- ZnAl₂VO₆ (C2/c): r2SCAN+U valence-band effective DOS at room temperature 3.7e+20 per cm³, energy offset ΔE to the next same-spin valence band 0.09 eV, magnitude of the VBM offset between spin channels 1.38 eV
- NaCd₂ScCl₈ (P2/m): r2SCAN+rVV10 energy above the hull (EAH) 26 meV/atom, cohesive energy of the solid 3.43 eV per atom, D_calc 3.31 g cm⁻³